Calculated properties

compound	symmetry	case	theory	remark	result
Sr5Au2O8	I4/mmm	-	r2SCAN meta-GGA	-	isochoric heat capacity (50 K) 75 J/(mol K); isochoric heat capacity (100 K) 166 J/(mol K); isochoric heat capacity (200 K) 270 J/(mol K); isochoric heat capacity (298 K) 316 J/(mol K); isochoric heat capacity (600 K) 357 J/(mol K); isochoric heat capacity (1000 K) 368 J/(mol K)
Au1 F5 Zn1	P-1	-	r2SCAN meta-GGA	-	vibrational entropy (50 K) 23.8 J/(mol K); vibrational entropy (100 K) 65.8 J/(mol K); vibrational entropy (200 K) 139.3 J/(mol K); vibrational entropy (298 K) 193.9 J/(mol K); vibrational entropy (600 K) 305.2 J/(mol K); vibrational entropy (1000 K) 391.3 J/(mol K)
Co1 Pt1 Ru5 Ta5	Imm2	-	PBEsol+DMFT	-	electronic heat capacity coefficient γ 29.48 mJ/(mol K²)
D019 WCo3	P63/mmc	+1.5% biaxial strain in the (10-10) plane	PBEsol+DMFT	-	electronic heat capacity coefficient γ 20.084 mJ/(mol K²)
N3 Y1 Zr2	P-3m1	-	PET-MAD corrected by r2SCAN, by thermodynamic integration	-	heat of fusion by a potential corrected by DFT 313.8 kJ/mol; change of volume on melting by a potential corrected by DFT 26.1 %; melting point 3029 K
Au1 Pt2 Zn2	P4/mbm	-	r2SCAN meta-GGA	-	energy above hull 91 meV/atom; cohesive energy 3.96 eV/atom; states at Fermi level 0.26 per eV per atom; unenhanced Sommerfeld coefficient 3.05 mJ/(mol K²); density 15.42 g/cm³; formation energy with spin-orbit coupling -0.387 eV/atom
Al5 Ba3 In1 Sr2	P-6m2	-	r2SCAN meta-GGA	-	energy above hull 30 meV/atom; cohesive energy 3.06 eV/atom; states at Fermi level 0.60 per eV per atom; unenhanced Sommerfeld coefficient 15.6 mJ/(mol K²); density 3.95 g/cm³
As1 Co3 O8	R-3m	external pressure of 20 GPa	PBEsol+DMFT	-	electronic heat capacity coefficient γ 89.04 mJ/(mol K²)
Ga1 Mg1 Rh1 Zr1	F-43m	-	r2SCAN meta-GGA	-	energy above hull 100 meV/atom; cohesive energy 4.52 eV/atom; states at Fermi level 0.54 per eV per atom; unenhanced Sommerfeld coefficient 5.04 mJ/(mol K²); density 7.04 g/cm³
B2 TiRu	-	-	PBEsol+DMFT	-	electronic heat capacity coefficient γ 1.316 mJ/(mol K²)
Cu1 Mg3 Zn2	Cmcm	-	r2SCAN meta-GGA	-	energy above hull 92 meV/atom; cohesive energy 2.05 eV/atom; states at Fermi level 0.28 per eV per atom; unenhanced Sommerfeld coefficient 4.02 mJ/(mol K²); density 4.29 g/cm³
amorphous Si0.61Mg0.23B0.16O0.725N0.643	-	-	r2SCAN+rVV10	a learned potential made the glass	vibrational entropy at 300 K 1.47 k_B per atom; zero-point energy 106 meV/atom